Computed values

Crystal, Symmetry, Method, Result
Ag₅Au₄Al, P-1, r²SCAN, energy above hull 33 meV/atom; cohesive energy 3.27 eV/atom; states at Fermi level 0.26 per eV per atom; unenhanced Sommerfeld coefficient 6.1 mJ/(mol K²); density 13.14 g/cm³; formation energy with spin-orbit coupling -0.110 eV/atom
MgZrIrAl, F-43m, GGA-PBEsol, lowest optical phonon at the zone centre (negative if imaginary) 150.5 cm⁻¹; mean electronic relative permittivity 19.41; mean linear thermal expansion coefficient at 300 K 9.324 10⁻⁶/K; mean Grüneisen parameter at 300 K 1.827; heat capacity at constant pressure at 300 K 91.72 J/(mol K); entropy at 298.15 K 114.40 J/(mol K)